Calculated properties

V₃CrIr₄ [Cmmm] by DFT-r2SCAN → electronic density of states N(E_F) with SO coupling 0.73 per eV per atom, cohesive energy with SOC 5.86 eV atom⁻¹
Mo₂CSi [P6₃/mmc], on the lattice of Ti2CSi by HSE12 → computed electronic band gap 0.00 eV
FrBi(SeO₄)₂ [R3̄] by DFT-HSE06 → computed electronic band gap 4.78 eV
YRh₂Ga₅ [Immm] by DFT-r2SCAN → width of the hyperbolic region 0.00 eV, average interband contribution to Im(ε) in the 800–2500 nm range 35
Cr₂FeCo₉N₃ [P3̄m1] by DFT-HSE06 → computed electronic band gap 0.00 eV
Sc₄Ir₂Cu [R3̄m] by DFT-r2SCAN → density 7.990 g/cm³, mean NN distance 2.742 Å, length of lattice vector a 4.538 Å, cell length c 21.95 Å, mean distance d_avg of the 14 nearest atoms from the Cu site 2.959 Å
CaPtTeO₆ [P3̄1c] by DFT-r2SCAN → principal EFG component V_zz at the O site -13.4 ×10²¹ V/m², quadrupole asymmetry parameter for oxygen 0.60, O NQCC (absolute value) 8.32 MHz, maximum oxygen nuclear quadrupole resonance (NQR) frequency 2.35 MHz
Sr₂Ni₁₂P₇ [P6̄] by DFT-r2SCAN → bare intraband plasma frequency ħω_p 2.50 eV, minimum principal-axis bare plasma energy ħω_p,min 1.63 eV, energy of the lowest-lying plasmon 18.54 eV, −ε′/ε″ (633 nm) 0.27, fraction of incident sunlight absorbed by an opaque specimen 43 %, daylight transmission at 10 nm thickness 34 %